compound & symmetry & theory & result \\
\hline
Cs2SrH4 & I4/mmm & r2SCAN + SOC & spin-orbit-induced spin splitting in the valence band 0.00 meV; k-linear spin-splitting coefficient of the valence band 0.00 eV Å; spin-orbit-induced spin splitting in the conduction band 0.00 meV; conduction-band spin-splitting constant α 0.00 eV Å \\
C3H4ON2S & P-1 & r2SCAN + SOC & spin-orbit-induced spin splitting in the valence band 0.00 meV; k-linear spin-splitting coefficient of the valence band 0.00 eV Å; spin-orbit-induced spin splitting in the conduction band 0.00 meV; conduction-band spin-splitting constant α 0.00 eV Å \\
CsRb2PdCl5 & P4/mbm & r2SCAN + SOC & spin-orbit-induced spin splitting in the valence band 0.00 meV; k-linear spin-splitting coefficient of the valence band 0.00 eV Å; spin-orbit-induced spin splitting in the conduction band 0.00 meV; conduction-band spin-splitting constant α 0.00 eV Å \\
La3GaSe6 & Cmc21 & r2SCAN + SOC & spin-orbit-induced spin splitting in the valence band 11 meV; k-linear spin-splitting coefficient of the valence band 0.09 eV Å; spin-orbit-induced spin splitting in the conduction band 0.00 meV \\
silver molybdate (Ag2MoO4) & Cm & r2SCAN + SOC & spin-orbit-induced spin splitting in the valence band 42 meV; spin-orbit-induced spin splitting in the conduction band 0.00 meV; conduction-band spin-splitting constant α 0.05 eV Å \\
Cd3(AsO4)2 & P21/c & r2SCAN + SOC & spin-orbit-induced spin splitting in the valence band 0.00 meV; k-linear spin-splitting coefficient of the valence band 0.00 eV Å; spin-orbit-induced spin splitting in the conduction band 0.00 meV; conduction-band spin-splitting constant α 0.00 eV Å \\
C7H15N3O5 & P2_1 & r2SCAN + SOC & spin-orbit-induced spin splitting in the valence band 0.00 meV; spin-orbit-induced spin splitting in the conduction band 1 meV \\
SrYAgTeSe2 & Cmcm & r2SCAN + SOC & spin-orbit-induced spin splitting in the valence band 0.00 meV; k-linear spin-splitting coefficient of the valence band 0.00 eV Å; spin-orbit-induced spin splitting in the conduction band 0.00 meV; conduction-band spin-splitting constant α 0.00 eV Å \\
Tl5Nb2S4Cl9 & Immm & r2SCAN + SOC & spin-orbit-induced spin splitting in the valence band 0.00 meV; k-linear spin-splitting coefficient of the valence band 0.00 eV Å; spin-orbit-induced spin splitting in the conduction band 0.00 meV; conduction-band spin-splitting constant α 0.00 eV Å \\
Ag2Ta4O11 & R-3c & r2SCAN + SOC & spin-orbit-induced spin splitting in the valence band 0.00 meV; k-linear spin-splitting coefficient of the valence band 0.00 eV Å; spin-orbit-induced spin splitting in the conduction band 0.00 meV; conduction-band spin-splitting constant α 0.00 eV Å \\
C19H16N2OS & P1 & r2SCAN + SOC & spin-orbit-induced spin splitting in the valence band 0.00 meV; spin-orbit-induced spin splitting in the conduction band 0.00 meV \\
Na2Ag2CaBr6 & C2/m & r2SCAN + SOC & spin-orbit-induced spin splitting in the valence band 0.00 meV; k-linear spin-splitting coefficient of the valence band 0.00 eV Å; spin-orbit-induced spin splitting in the conduction band 0.00 meV; conduction-band spin-splitting constant α 0.00 eV Å \\
K2NaH3 & P-3m1 & r2SCAN + SOC & spin-orbit-induced spin splitting in the valence band 0.00 meV; k-linear spin-splitting coefficient of the valence band 0.00 eV Å; spin-orbit-induced spin splitting in the conduction band 0.00 meV; conduction-band spin-splitting constant α 0.00 eV Å \\
LaHgO2Cl & P2_1/m & r2SCAN + SOC & spin-orbit-induced spin splitting in the valence band 0.00 meV; k-linear spin-splitting coefficient of the valence band 0.00 eV Å; spin-orbit-induced spin splitting in the conduction band 0.00 meV; conduction-band spin-splitting constant α 0.00 eV Å \\
C7H6ClNO5 & P21 & r2SCAN + SOC & spin-orbit-induced spin splitting in the valence band 3 meV; spin-orbit-induced spin splitting in the conduction band 0.00 meV \\
LiAgSnCl6 & P-31c & r2SCAN + SOC & spin-orbit-induced spin splitting in the valence band 0.00 meV; k-linear spin-splitting coefficient of the valence band 0.00 eV Å; spin-orbit-induced spin splitting in the conduction band 0.00 meV; conduction-band spin-splitting constant α 0.00 eV Å \\